Computed values

Q: What does G0W0@r²SCAN (with r²SCAN's spin-orbit coupling added) give for ε-Lu₂S₃?
A: The computed G0W0+SOC direct band gap is 4.39 eV and the computed offset of the smallest direct gap above the band gap in G0W0 with SOC is 0.36 eV.